DFT results

DFT (r2SCAN) predicts that InZnGeN3 (Cc) has a unit cell volume (Z = 4) of 303.4 Å³.
DFT (r2SCAN) predicts that Y2ScZnO (P4/mmm) has a cell volume V of 97.15 Å³ and a number of atoms in the cell of 5.
PET-MAD-S 1.6 (machine-learned potential) gives V3WC4 (P-3m1) a volume of the conventional unit cell of 76.19 Å³, a number of atoms in the cell of 8 and a volume per atom of 9.524 Å³.
DFT (r2SCAN) predicts that WSi2O7 (Pa-3) has a conventional cell volume (Z = 4) of 566.4 Å³.
DFT-PBEsol predicts that InLiRbCsH6 (P3m1) has a conventional cell volume of 163.4 Å³ and a number of formula units Z of 1.
DFT (r2SCAN) gives Ga2VTa2 (P4/mbm) a volume of the unit cell of 157.0 Å³ and a number of formula units Z of 2.
DFT (r2SCAN) gives SnCu2Se2S (Cc) a unit-cell volume of 530.9 Å³, a number of atoms in the cell of 24 and a volume per atom of 22.12 Å³.
hybrid DFT (HSE06) gives Cd2GeSiAs4 (I-42m) a unit cell volume (16 atoms) of 395.6 Å³.
optB88-vdW predicts that W2BiSmO9 (Pnma) has a unit cell volume (Z = 4) of 745.7 Å³.
DFT-PBE gives HfC (P63mc) a cell volume (Z = 4) of 118.1 Å³ and a volume per atom of 14.76 Å³.
DFT-PBEsol predicts that Mg4ZnS4Te (Cm) has a cell volume V of 473.5 Å³, a number of formula units Z of 2 and a volume per atom of 23.67 Å³.
DFT-PBEsol gives indium metal (Pm-3m) a unit cell volume of 27.29 Å³ and a number of atoms in the cell of 1.
r2SCAN+rVV10 gives GaZnAgSe3 (C2221) a volume of the unit cell of 570.0 Å³ and a number of formula units Z of 4.
DFT (r2SCAN) gives Lu2BaO4 (Cmcm) a conventional cell volume of 420.0 Å³ and a number of formula units Z of 4.
DFT (r2SCAN) predicts that In2Au4CaSr (R-3m) has a cell volume (hexagonal axes) of 570.7 Å³, a number of formula units Z of 3 and a volume per atom of 23.78 Å³.
r2SCAN+D3(BJ) gives Ti2Hf3S10 (C2/m) a unit cell volume of 631.9 Å³ and a number of formula units Z of 2.